O8 Tl1 V3 in No. 11 | r2SCAN | a-axis lattice thermal conductivity at 300 K (r2SCAN, phonon BTE): 1.67 W m⁻¹ K⁻¹ | lattice contribution to the thermal conductivity along b at 300 K (Boltzmann transport, r2SCAN meta-GGA): 1.34 W m⁻¹ K⁻¹ | κ_L,c(300 K) from DFT (r2SCAN) + phonon BTE: 0.48 W m⁻¹ K⁻¹ | phonon MFP at 50% of cumulative κ_L at 300 K from the Boltzmann transport equation with r2SCAN: 1.9 nm | isotopically pure average lattice thermal conductivity at 300 K (r2SCAN, BTE): 1.17 W m⁻¹ K⁻¹ | 4ph scattering rate Γ_4ph normalised by the total rate for heat-carrying modes at 300 K (BTE with r2SCAN force constants): 13.0 %
Lu1 O6 Ta1 Ti1 in No. 14 | r2SCAN | a-axis lattice thermal conductivity at 300 K (r2SCAN, phonon BTE): 4.28 W m⁻¹ K⁻¹ | lattice contribution to the thermal conductivity along b at 300 K (Boltzmann transport, r2SCAN meta-GGA): 2.96 W m⁻¹ K⁻¹ | κ_L,c(300 K) from DFT (r2SCAN) + phonon BTE: 2.61 W m⁻¹ K⁻¹ | phonon MFP at 50% of cumulative κ_L at 300 K from the Boltzmann transport equation with r2SCAN: 26.8 nm | isotopically pure average lattice thermal conductivity at 300 K (r2SCAN, BTE): 3.29 W m⁻¹ K⁻¹ | 4ph scattering rate Γ_4ph normalised by the total rate for heat-carrying modes at 300 K (BTE with r2SCAN force constants): 7.0 %
In3AsS3 in Cm | r²SCAN+rVV10 | a-axis lattice thermal conductivity at 300 K (r2SCAN, phonon BTE): 2.28 W m⁻¹ K⁻¹ | lattice contribution to the thermal conductivity along b at 300 K (Boltzmann transport, r2SCAN meta-GGA): 3.72 W m⁻¹ K⁻¹ | κ_L,c(300 K) from DFT (r2SCAN) + phonon BTE: 1.63 W m⁻¹ K⁻¹ | phonon MFP at 50% of cumulative κ_L at 300 K from the Boltzmann transport equation with r2SCAN: 28.7 nm | isotopically pure average lattice thermal conductivity at 300 K (r2SCAN, BTE): 2.48 W m⁻¹ K⁻¹ | 4ph scattering rate Γ_4ph normalised by the total rate for heat-carrying modes at 300 K (BTE with r2SCAN force constants): 35.0 %
Ba2 H10 Mg3 in No. 12 | r2SCAN | a-axis lattice thermal conductivity at 300 K (r2SCAN, phonon BTE): 4.13 W m⁻¹ K⁻¹ | lattice contribution to the thermal conductivity along b at 300 K (Boltzmann transport, r2SCAN meta-GGA): 5.36 W m⁻¹ K⁻¹ | κ_L,c(300 K) from DFT (r2SCAN) + phonon BTE: 2.95 W m⁻¹ K⁻¹ | phonon MFP at 50% of cumulative κ_L at 300 K from the Boltzmann transport equation with r2SCAN: 66.1 nm | isotopically pure average lattice thermal conductivity at 300 K (r2SCAN, BTE): 4.48 W m⁻¹ K⁻¹ | 4ph scattering rate Γ_4ph normalised by the total rate for heat-carrying modes at 300 K (BTE with r2SCAN force constants): 8.0 %
Ga2 O1 Sc2 Y2 in No. 139 | r2SCAN (remark: without scattering by electrons; metallic, and in good metals electrons carry most of the heat; the lattice part leaves out scattering by electrons, so may be too high) | a-axis lattice thermal conductivity at 300 K (r2SCAN, phonon BTE): 10.79 W m⁻¹ K⁻¹ | lattice contribution to the thermal conductivity along b at 300 K (Boltzmann transport, r2SCAN meta-GGA): 10.79 W m⁻¹ K⁻¹ | κ_L,c(300 K) from DFT (r2SCAN) + phonon BTE: 3.91 W m⁻¹ K⁻¹ | isotopically pure average lattice thermal conductivity at 300 K (r2SCAN, BTE): 8.57 W m⁻¹ K⁻¹ | highest principal lattice thermal conductivity (LTC) at 300 K from an r2SCAN phonon BTE calculation: 10.79 W m⁻¹ K⁻¹
Ga3 In2 N1 O6 in No. 156 | r2SCAN | a-axis lattice thermal conductivity at 300 K (r2SCAN, phonon BTE): 22.05 W m⁻¹ K⁻¹ | lattice contribution to the thermal conductivity along b at 300 K (Boltzmann transport, r2SCAN meta-GGA): 22.05 W m⁻¹ K⁻¹ | κ_L,c(300 K) from DFT (r2SCAN) + phonon BTE: 13.31 W m⁻¹ K⁻¹ | phonon MFP at 50% of cumulative κ_L at 300 K from the Boltzmann transport equation with r2SCAN: 103.5 nm | isotopically pure average lattice thermal conductivity at 300 K (r2SCAN, BTE): 19.29 W m⁻¹ K⁻¹ | 4ph scattering rate Γ_4ph normalised by the total rate for heat-carrying modes at 300 K (BTE with r2SCAN force constants): 3.2 %
Er2 S2 Se1 in No. 71 | r²SCAN+rVV10 | a-axis lattice thermal conductivity at 300 K (r2SCAN, phonon BTE): 8.36 W m⁻¹ K⁻¹ | lattice contribution to the thermal conductivity along b at 300 K (Boltzmann transport, r2SCAN meta-GGA): 7.58 W m⁻¹ K⁻¹ | κ_L,c(300 K) from DFT (r2SCAN) + phonon BTE: 4.59 W m⁻¹ K⁻¹ | phonon MFP at 50% of cumulative κ_L at 300 K from the Boltzmann transport equation with r2SCAN: 78.0 nm | isotopically pure average lattice thermal conductivity at 300 K (r2SCAN, BTE): 6.92 W m⁻¹ K⁻¹ | 4ph scattering rate Γ_4ph normalised by the total rate for heat-carrying modes at 300 K (BTE with r2SCAN force constants): 13.3 %
Hf1 O4 Sn1 in No. 65 | r2SCAN | a-axis lattice thermal conductivity at 300 K (r2SCAN, phonon BTE): 27.15 W m⁻¹ K⁻¹ | lattice contribution to the thermal conductivity along b at 300 K (Boltzmann transport, r2SCAN meta-GGA): 25.40 W m⁻¹ K⁻¹ | κ_L,c(300 K) from DFT (r2SCAN) + phonon BTE: 46.77 W m⁻¹ K⁻¹ | phonon MFP at 50% of cumulative κ_L at 300 K from the Boltzmann transport equation with r2SCAN: 76.1 nm | isotopically pure average lattice thermal conductivity at 300 K (r2SCAN, BTE): 33.73 W m⁻¹ K⁻¹ | 4ph scattering rate Γ_4ph normalised by the total rate for heat-carrying modes at 300 K (BTE with r2SCAN force constants): 3.6 %
Gd3 In1 O6 in No. 148 | r2SCAN (remark: without scattering by spins) | a-axis lattice thermal conductivity at 300 K (r2SCAN, phonon BTE): 11.17 W m⁻¹ K⁻¹ | lattice contribution to the thermal conductivity along b at 300 K (Boltzmann transport, r2SCAN meta-GGA): 11.17 W m⁻¹ K⁻¹ | κ_L,c(300 K) from DFT (r2SCAN) + phonon BTE: 9.70 W m⁻¹ K⁻¹ | isotopically pure average lattice thermal conductivity at 300 K (r2SCAN, BTE): 10.74 W m⁻¹ K⁻¹ | highest principal lattice thermal conductivity (LTC) at 300 K from an r2SCAN phonon BTE calculation: 11.17 W m⁻¹ K⁻¹
LiZr2RhIrCuSn2 in P-4m2 | r²SCAN+rVV10 (remark: without scattering by electrons) | a-axis lattice thermal conductivity at 300 K (r2SCAN, phonon BTE): 1.68 W m⁻¹ K⁻¹ | lattice contribution to the thermal conductivity along b at 300 K (Boltzmann transport, r2SCAN meta-GGA): 1.68 W m⁻¹ K⁻¹ | κ_L,c(300 K) from DFT (r2SCAN) + phonon BTE: 1.47 W m⁻¹ K⁻¹ | isotopically pure average lattice thermal conductivity at 300 K (r2SCAN, BTE): 1.61 W m⁻¹ K⁻¹ | highest principal lattice thermal conductivity (LTC) at 300 K from an r2SCAN phonon BTE calculation: 1.68 W m⁻¹ K⁻¹
Mg3 S1 Se2 in No. 9 | r²SCAN+rVV10 | a-axis lattice thermal conductivity at 300 K (r2SCAN, phonon BTE): 13.11 W m⁻¹ K⁻¹ | lattice contribution to the thermal conductivity along b at 300 K (Boltzmann transport, r2SCAN meta-GGA): 11.05 W m⁻¹ K⁻¹ | κ_L,c(300 K) from DFT (r2SCAN) + phonon BTE: 12.92 W m⁻¹ K⁻¹ | phonon MFP at 50% of cumulative κ_L at 300 K from the Boltzmann transport equation with r2SCAN: 130.6 nm | isotopically pure average lattice thermal conductivity at 300 K (r2SCAN, BTE): 12.82 W m⁻¹ K⁻¹ | 4ph scattering rate Γ_4ph normalised by the total rate for heat-carrying modes at 300 K (BTE with r2SCAN force constants): 10.5 %
Be1 Cs2 Ge1 Te4 in No. 9 | r²SCAN+rVV10 | a-axis lattice thermal conductivity at 300 K (r2SCAN, phonon BTE): 0.61 W m⁻¹ K⁻¹ | lattice contribution to the thermal conductivity along b at 300 K (Boltzmann transport, r2SCAN meta-GGA): 0.63 W m⁻¹ K⁻¹ | κ_L,c(300 K) from DFT (r2SCAN) + phonon BTE: 0.25 W m⁻¹ K⁻¹ | phonon MFP at 50% of cumulative κ_L at 300 K from the Boltzmann transport equation with r2SCAN: 19.8 nm | isotopically pure average lattice thermal conductivity at 300 K (r2SCAN, BTE): 0.50 W m⁻¹ K⁻¹ | 4ph scattering rate Γ_4ph normalised by the total rate for heat-carrying modes at 300 K (BTE with r2SCAN force constants): 10.2 %